First-principles data

Co-Pd compound CoPd2 [No. 71], +1.5% isotropic strain within the (001) plane by GGA-PBEsol => net moment 0.88 μB per atom
Ni-Pd compound Ni5Pd4 [No. 139] by r²SCAN => absorption of a small sphere in water (400 to 700 nm) 17 μm²/μm³, absorption of a small sphere in water (700 to 1350 nm) 3.1 μm²/μm³
KZn(BH4)Cl2 [No. 11] by r²SCAN => electrons per atom (filled shells, K 3p) 6.0, band centre from the valence band top (filled shells, K 3p) -11.34 eV, electrons per atom (filled shells, Zn 3d) 10, band centre from the valence band top (filled shells, Zn 3d) -4.83 eV, electrons per atom (filled shells, B 2p) 2.9, band centre from the valence band top (filled shells, B 2p) -1.41 eV
mercury rhenium oxide (HgRe2O8) [No. 147] by r2SCAN+rVV10 shifted to the HSE06 gap => refractive index at long wavelengths 1.95, electronic permittivity 3.79, refractive index at 589 nm 2.00, birefringence at long wavelengths 0.034, birefringence at 589 nm 0.035, Abbe number 26
barium silver phosphide (BaAgP) [No. 194], (11-20)-oriented surface, 11.1 Å thick film by DFT-LDA => computed smallest direct gap 0.157 eV
Y2WO6 [P212121], Cl on O's site, site 4a at 0.18 0.64 0.82 by HSE => transition level above valence band (+1/0) 3.79 eV, transition level below conduction band (+1/0) 1.20 eV
Hf-Zn-Ga compound Hf2ZnGa3 [No. 166] by PET-MAD-S 1.6 (machine-learned potential) => elastic constant C44 80.69 GPa, Poisson's ratio (Hill average) 0.210, longitudinal speed of sound in a polycrystal 4.501 km/s, transverse speed of sound in a polycrystal 2.728 km/s, elastic Debye temperature 353.3 K
magnesium zinc oxide (MgZn7O8) [No. 156] by HSE => computed band gap 2.82 eV